DFT results

| formula | symmetry | system | lab value | method | result |
|---|---|---|---|---|---|
| SrAu2ThO4 | C2/m, #12 | element: Th | - | PBEsol, harmonic | PBEsol first phonon gap edge ratio (upper/lower, 1 if gapless) 1.23; E_ZPE from PBEsol phonons 47.4 meV per atom; S_vib (298 K, PBEsol) 252.0 J/(mol K); harmonic Cv(298 K) from PBEsol 168.8 J/(mol K); PBEsol thorium phonon band center 115 1/cm; DFT-PBEsol per-axis ⟨u²⟩^(1/2) of Th at T = 298 K 0.138 Å |
| rocksalt ZrC | Fm-3m, #225 | - | standard entropy 33.3 J/(mol K) (cubic, 298 K), heat capacity 38 J/(mol K) | PBEsol, harmonic | PBEsol first phonon gap edge ratio (upper/lower, 1 if gapless) 1.34; E_ZPE from PBEsol phonons 70.3 meV per atom; S_vib (298 K, PBEsol) 33.0 J/(mol K); harmonic Cv(298 K) from PBEsol 37.4 J/(mol K) |
| SrTh2N2F4 | I4/mmm, #139 | - | - | PBEsol, harmonic | PBEsol first phonon gap edge ratio (upper/lower, 1 if gapless) 1; E_ZPE from PBEsol phonons 48.0 meV per atom; S_vib (298 K, PBEsol) 232.2 J/(mol K); harmonic Cv(298 K) from PBEsol 192.6 J/(mol K) |
| BiNbS2 | P63/mmc | at: M | - | PBEsol, harmonic | PBEsol first phonon gap edge ratio (upper/lower, 1 if gapless) 1.29; E_ZPE from PBEsol phonons 40.4 meV per atom; S_vib (298 K, PBEsol) 126.0 J/(mol K); ω_min(M) (PBEsol, < 0 if imaginary) 37 1/cm |
| Th3Pt3Sb4 | I-43d, #220 | - | - | PBEsol, harmonic | PBEsol first phonon gap edge ratio (upper/lower, 1 if gapless) 1; E_ZPE from PBEsol phonons 20.6 meV per atom; S_vib (298 K, PBEsol) 424 J/(mol K); harmonic Cv(298 K) from PBEsol 243 J/(mol K) |
| RhPtSn | Pnma, #62 | element: Sn | - | PBEsol, harmonic | PBEsol first phonon gap edge ratio (upper/lower, 1 if gapless) 1; E_ZPE from PBEsol phonons 23.6 meV per atom; S_vib (298 K, PBEsol) 120.3 J/(mol K); PBEsol tin phonon band center 149 1/cm; PBEsol ⟨F⟩ of Sn 177 N/m; DFT-PBEsol per-axis ⟨u²⟩^(1/2) of Sn at T = 0 K 0.0347 Å |
| YBiCl6 | P-3, #147 | - | - | PBEsol, harmonic | PBEsol first phonon gap edge ratio (upper/lower, 1 if gapless) 1; E_ZPE from PBEsol phonons 29.3 meV per atom; S_vib (298 K, PBEsol) 282.4 J/(mol K); harmonic Cv(298 K) from PBEsol 188.8 J/(mol K) |
| BaCaNi4P4 | P4/mmm, #123 | - | - | PBEsol, harmonic | PBEsol first phonon gap edge ratio (upper/lower, 1 if gapless) 1.04; E_ZPE from PBEsol phonons 39.6 meV per atom; S_vib (298 K, PBEsol) 287 J/(mol K) |
| ThAuSi | P-6m2, #187 | - | - | PBEsol, harmonic | PBEsol first phonon gap edge ratio (upper/lower, 1 if gapless) 1.75; E_ZPE from PBEsol phonons 27.5 meV per atom; S_vib (298 K, PBEsol) 119.4 J/(mol K); harmonic Cv(298 K) from PBEsol 70.5 J/(mol K) |
| HfFe4P2 | P4_2/mnm, #136 | - | - | PBEsol, harmonic | PBEsol first phonon gap edge ratio (upper/lower, 1 if gapless) 1.12; E_ZPE from PBEsol phonons 49.1 meV per atom; S_vib (298 K, PBEsol) 163.8 J/(mol K) |
| half-Heusler ZrNiSn | F-43m | element: Sn | - | PBEsol, harmonic | PBEsol first phonon gap edge ratio (upper/lower, 1 if gapless) 1; E_ZPE from PBEsol phonons 32.9 meV per atom; S_vib (298 K, PBEsol) 93.3 J/(mol K); harmonic Cv(298 K) from PBEsol 70.2 J/(mol K); PBEsol tin phonon band center 149 1/cm; DFT-PBEsol per-axis ⟨u²⟩^(1/2) of Sn at T = 298 K 0.065 Å |
| Ca3La2N3 | I4/mmm, #139 | - | - | PBEsol, harmonic | PBEsol first phonon gap edge ratio (upper/lower, 1 if gapless) 1; E_ZPE from PBEsol phonons 37.9 meV per atom; S_vib (298 K, PBEsol) 240.8 J/(mol K); harmonic Cv(298 K) from PBEsol 181.6 J/(mol K) |